Calculated properties

Sn2ZrSiO8 (Cmm2) | r²SCAN | unit cell volume (Z = 2) 267.7 Å³ | volume per atom 11.16 Å³
aluminum telluride (I41md) | PET-OMAD-S (machine-learned potential) | unit cell volume (Z = 4) 697.4 Å³
CoFe2 (Fmmm) | MEAM (force field) | unit cell volume (12 atoms) 138.1 Å³ | volume per atom 11.51 Å³
antiperovskite TlCa3N | r²SCAN+rVV10 | unit cell volume (Z = 1) 117.3 Å³ | volume per atom 23.46 Å³
copper(II) chloride (C2/c) | r²SCAN | unit cell volume (Z = 16) 1065 Å³ | volume per atom 22.18 Å³
CsRb2Ag2GaSeS3 (P21/c) | r²SCAN+rVV10 | unit cell volume (40 atoms) 1247 Å³
Mg2Rh3B2 (Cmmm) | r²SCAN | unit cell volume 172.5 Å³ | number of atoms in the cell 14
Cd2HgTe3 (Cmc21) | r²SCAN+rVV10 | unit cell volume 832.1 Å³ | number of formula units Z 4
NiIrCo2 (P4/mmm) | SOGGA11 | unit cell volume 49.16 Å³ | number of formula units Z 1 | volume per atom 12.29 Å³
Rh3Ti (R-3m) | HSE12s | unit cell volume (hexagonal axes) 163.6 Å³ | number of atoms in the cell 12
LaZnPO (R-3m) | r²SCAN | unit cell volume (hexagonal axes, Z = 6) 443.5 Å³
Al2In3P2Sb3 (R3m) | GGA-PBEsol | unit cell volume (hexagonal axes) 854.4 Å³ | number of formula units Z 3